compound, space group, functional, result
LaYSe4, C2/m, DFT-PBEsol, Hill-averaged shear modulus GH 16.06 GPa; E_Hill 44.26 GPa; highest phonon frequency at q = 0 for the cell used in the calculation 271.5 cm^-1; Poisson's ratio νH in the Hill approximation 0.378; aggregate compressional wave velocity VP 3.863 km/s; transverse sound velocity vt of the polycrystalline aggregate 1.712 km/s
NaAg(CO3)2, R-3, r²SCAN shifted to the HSE06 gap, ordinary refractive index at 589 nm 2.16; refractive index along the c axis at 589 nm 1.14